Computed values

Crystal & Symmetry & Method & Result & observed \\
\hline
anatase HfO2 & I41/amd & HSE06 & optical dielectric constant 3.65; refr. index 1.91; birefringence δ 0.014; reflectance in the transparent region below the gap 0.098; electronic polarizability 4.71 Å³ per formula unit & HfO2 (phase not stated): electronic permittivity = 4 (refractive index squared), refractive index = 1.95 (infrared) \\
Cu2GeO3 & Cc & r2SCAN & optical dielectric constant 5.85; phonon contribution to the static permittivity 4.71; refr. index 2.42; birefringence δ 0.189; reflectance in the transparent region below the gap 0.172; electronic polarizability 11.0 Å³ per formula unit & - \\